First-principles data

DFT-PBE run on Mn3Co2O5 in No. 166 (remark: another spin order may be lower) finished: magnetic moment = 18.41 μB per formula unit